Task: estimate the DFT (r2SCAN) result for a F-for-N substitution in a-SiN1.333 (⟨…⟩ over sites) (remark: the same calculation in HSE06 failed its lab check in oxides; a learned potential made the glass).
Answer: (+/2+) level relative to the valence band maximum 0.95 eV, (0/+) level relative to the valence band maximum -0.02 eV, (−/0) level relative to the valence band maximum 2.20 eV and (0/2+) level relative to the valence band maximum 0.47 eV

Task: estimate the DD-RSH-CAM result for H at an interstitial site in tetragonal yttrium orthoniobate.
Answer: (0/+) level relative to the valence band maximum 4.81 eV, (0/+) level's depth below the conduction band minimum 1.82 eV, (−/0) level relative to the valence band maximum 5.10 eV and (−/0) level's depth below the conduction band minimum 1.53 eV

Task: estimate the r²SCAN with HSE06 band edges result for S on the Cd site in Cd3BeS4 (space group P-43m) (remark: further charges may be stable).
Answer: (+/2+) level relative to the valence band maximum 0.45 eV, (+/2+) level's depth below the conduction band minimum 2.30 eV, (0/+) level relative to the valence band maximum 0.83 eV, (0/+) level's depth below the conduction band minimum 1.92 eV, (2−/0) level relative to the valence band maximum 1.96 eV and (2−/0) level's depth below the conduction band minimum 0.79 eV

Q: What does r²SCAN with HSE06 band edges give for an Ag vacancy defect in AgCu2PSe4 (space group I-42m)?
A: The (−/0) level relative to the valence band maximum is 0.04 eV and the (−/0) level's depth below the conduction band minimum is 1.21 eV.

Task: estimate the r²SCAN with HSE06 band edges result for Ti at an interstitial site in B-ditantalum pentoxide.
Answer: (0/+) level relative to the valence band maximum 4.19 eV and (0/+) level's depth below the conduction band minimum 0.50 eV

Task: estimate the DD-RSH-CAM result for a Li-for-Sr substitution in strontium aluminum niobate (space group Fm-3m).
Answer: (0/+) level relative to the valence band maximum 1.11 eV, (0/+) level's depth below the conduction band minimum 4.62 eV, (−/0) level relative to the valence band maximum 1.13 eV and (−/0) level's depth below the conduction band minimum 4.60 eV

Q: What does hybrid DFT (HSE06) give for Dy on Cd's site in Cd2SnSiAs4 (space group I-4) (site 2c at 0 0.5 0.25) (remark: 4f levels left out)?
A: The (0/+) level relative to the valence band maximum is 0.91 eV and the (0/+) level's depth below the conduction band minimum is 0.00 eV.

Q: What does hybrid DFT (HSE06) give for the complex formed by a Ca-for-Ga substitution and a Li-for-Ga substitution in gallium mononitride?
A: The (3−/2−) level relative to the valence band maximum is 2.17 eV and the (3−/2−) level's depth below the conduction band minimum is 1.03 eV.

Task: estimate the PBE0 result for the complex formed by a C-for-O substitution and H at an interstitial site in monoclinic zirconium(IV) oxide (remark: C_O–H_i(+7) may not be converged; C_O–H_i(+5) may not be converged).
Answer: (5+/7+) level relative to the valence band maximum 2.53 eV

Q: What does r²SCAN with HSE06 band edges give for a Be-for-Ti substitution in anatase (titanium(IV) oxide) (remark: further charges may be stable)?
A: The (2+/3+) level relative to the valence band maximum is 0.73 eV, the (2+/3+) level's depth below the conduction band minimum is 2.91 eV, the (+/2+) level relative to the valence band maximum is 1.02 eV, the (+/2+) level's depth below the conduction band minimum is 2.62 eV, the (2−/+) level relative to the valence band maximum is 1.47 eV and the (2−/+) level's depth below the conduction band minimum is 2.17 eV.

Q: What does r²SCAN with HSE06 band edges give for Cu at an interstitial site in cubic barium difluoride?
A: The (+/2+) level relative to the valence band maximum is 3.04 eV, the (+/2+) level's depth below the conduction band minimum is 5.73 eV, the (0/+) level relative to the valence band maximum is 6.10 eV, the (0/+) level's depth below the conduction band minimum is 2.67 eV, the (−/0) level relative to the valence band maximum is 6.53 eV and the (−/0) level's depth below the conduction band minimum is 2.24 eV.

Task: estimate the r²SCAN with HSE06 band edges result for a N-for-O substitution in Ca2TiSnSi2O10 (space group P-1) (2i site at (0.1, 0.68, 0.87)) (remark: further charges may be stable).
Answer: (2+/3+) level relative to the valence band maximum 0.64 eV, (2+/3+) level's depth below the conduction band minimum 4.41 eV, (0/2+) level relative to the valence band maximum 1.72 eV, (0/2+) level's depth below the conduction band minimum 3.33 eV, (−/0) level relative to the valence band maximum 2.12 eV and (−/0) level's depth below the conduction band minimum 2.92 eV

Q: What does hybrid DFT (HSE06) give for an O-for-N substitution in magnesium germanium nitride (space group Cm) (position 2a, x/a = 0.44, y/b = 0, z/c = 0.8)?
A: The (0/+) level relative to the valence band maximum is 2.72 eV and the (0/+) level's depth below the conduction band minimum is 0.04 eV.

Q: What does hybrid DFT (HSE06) give for an Al-for-Ge substitution in copper germanium sulphide (space group Imm2)?
A: The (−/0) level relative to the valence band maximum is 0.04 eV and the (−/0) level's depth below the conduction band minimum is 0.61 eV.

Task: estimate the hybrid DFT (HSE06) result for O on the F site in BiB2O4F (space group P32).
Answer: (−/0) level relative to the valence band maximum 1.74 eV and (−/0) level's depth below the conduction band minimum 4.21 eV

Q: What does DFT (r2SCAN) give for N on O's site in hexagonal La2O3 (space group P-3m1) (remark: N_O(+4) may not be converged; the host may rearrange around N_O(+2))?
A: The (2+/4+) level relative to the valence band maximum is 0.88 eV.

Q: What does r²SCAN with HSE06 band edges give for a F vacancy defect in Al2Sn(BO3)2F2 (space group I41/amd)?
A: The (0/+) level relative to the valence band maximum is 3.98 eV, the (0/+) level's depth below the conduction band minimum is 1.36 eV, the (−/0) level relative to the valence band maximum is 4.43 eV and the (−/0) level's depth below the conduction band minimum is 0.90 eV.

Q: What does r²SCAN+rVV10 with HSE06 band edges give for a Pm-for-Mg substitution in ordered MgBr0.5Cl1.5 (space group R-3m) (position 3a, x/a = 0, y/b = 0, z/c = 0) (remark: 4f levels left out)?
A: The (0/+) level relative to the valence band maximum is 5.00 eV, the (0/+) level's depth below the conduction band minimum is 1.52 eV, the (−/0) level relative to the valence band maximum is 6.20 eV and the (−/0) level's depth below the conduction band minimum is 0.32 eV.

Task: estimate the hybrid DFT (HSE06) result for F on O's site in Sr6Y2Ga4O15 (space group C2) (site 4c at 0.07 0.64 0.69).
Answer: (−/+) level relative to the valence band maximum 4.19 eV and (−/+) level's depth below the conduction band minimum 1.04 eV

Q: What does hybrid DFT (HSE06) give for an O vacancy defect in CaY2O4 (space group Cmcm) (direct coordinates 0 0.47 0.25, Wyckoff symbol 4c) (remark: further charges may be stable)?
A: The (+/2+) level relative to the valence band maximum is 3.06 eV, the (+/2+) level's depth below the conduction band minimum is 1.66 eV, the (0/+) level relative to the valence band maximum is 4.34 eV and the (0/+) level's depth below the conduction band minimum is 0.38 eV.

Q: What does r²SCAN+rVV10 with HSE06 band edges give for a Cd vacancy defect in CdAl4Sb4S (space group R3m) (remark: further charges may be stable)?
A: The (2−/−) level relative to the valence band maximum is 0.12 eV and the (2−/−) level's depth below the conduction band minimum is 1.22 eV.

Task: estimate the hybrid DFT (HSE06) result for a Ti-for-Al substitution in CaAl2SiO6 (space group Cc) (position 4a, x/a = 0.3, y/b = 0.4, z/c = 0.97).
Answer: (0/+) level relative to the valence band maximum 4.77 eV and (0/+) level's depth below the conduction band minimum 1.87 eV

Q: What does DD-RSH-CAM give for interstitial S in ScPSe3S (space group P-1)?
A: The (0/2+) level relative to the valence band maximum is 0.53 eV and the (0/2+) level's depth below the conduction band minimum is 1.82 eV.

Task: estimate the r²SCAN with HSE06 band edges result for a Br vacancy defect in Li2MgBr4 (space group Cmmm) (Wyckoff site 4g, x = 0.26, y = 0, z = 0).
Answer: (0/+) level relative to the valence band maximum 4.48 eV, (0/+) level's depth below the conduction band minimum 1.32 eV, (−/0) level relative to the valence band maximum 4.59 eV and (−/0) level's depth below the conduction band minimum 1.22 eV

Task: estimate the hybrid DFT (HSE06) result for an Al-for-Si substitution in dibarium magnesium disilicate (space group P-421m) (remark: further charges may be stable).
Answer: (0/+) level relative to the valence band maximum 0.82 eV, (0/+) level's depth below the conduction band minimum 5.44 eV, (−/0) level relative to the valence band maximum 1.13 eV and (−/0) level's depth below the conduction band minimum 5.14 eV

Q: What does hybrid DFT (HSE06) give for Zn vacancy in KZn2(BO3)Cl2 (space group R32) (remark: further charges may be stable)?
A: The (2−/0) level relative to the valence band maximum is 2.20 eV and the (2−/0) level's depth below the conduction band minimum is 3.39 eV.

Q: What does r²SCAN+rVV10 with HSE06 band edges give for Hf on Cd's site in wurtzite CdSe (space group P63mc) (remark: further charges may be stable)?
A: The (+/2+) level relative to the valence band maximum is 1.52 eV, the (+/2+) level's depth below the conduction band minimum is 0.07 eV, the (0/+) level relative to the valence band maximum is 1.57 eV and the (0/+) level's depth below the conduction band minimum is 0.02 eV.

Task: estimate the hybrid DFT (HSE06) result for S on the Hg site in ordered Hg0.25Cd0.75S (space group P-43m).
Answer: (+/2+) level relative to the valence band maximum 0.08 eV, (+/2+) level's depth below the conduction band minimum 1.58 eV, (0/+) level relative to the valence band maximum 0.65 eV and (0/+) level's depth below the conduction band minimum 1.02 eV

Q: What does r²SCAN+rVV10 with HSE06 band edges give for Sb on the Al site in Cs3Al2Sb3 (space group P21/m)?
A: The (0/+) level relative to the valence band maximum is 0.16 eV, the (0/+) level's depth below the conduction band minimum is 1.09 eV, the (−/0) level relative to the valence band maximum is 1.14 eV, the (−/0) level's depth below the conduction band minimum is 0.12 eV, the (2−/−) level relative to the valence band maximum is 1.26 eV and the (2−/−) level's depth below the conduction band minimum is 0.00 eV.

Task: estimate the r²SCAN with HSE06 band edges result for a Si-for-B substitution in CaB2C2 (space group I4/mcm).
Answer: (0/+) level relative to the valence band maximum 0.97 eV and (0/+) level's depth below the conduction band minimum 0.03 eV

Task: estimate the r²SCAN with HSE06 band edges result for a Te-for-Sb substitution in ZrRhSb (space group F-43m) (remark: further charges may be stable).
Answer: (0/+) level relative to the valence band maximum 1.49 eV and (0/+) level's depth below the conduction band minimum 0.05 eV

Q: What does hybrid DFT (HSE06) give for Cl on O's site in KS2O3 (space group Cc) (site 4a at 0.12 0.06 0.44)?
A: The (0/+) level relative to the valence band maximum is 2.22 eV, the (0/+) level's depth below the conduction band minimum is 2.90 eV, the (−/0) level relative to the valence band maximum is 2.29 eV and the (−/0) level's depth below the conduction band minimum is 2.82 eV.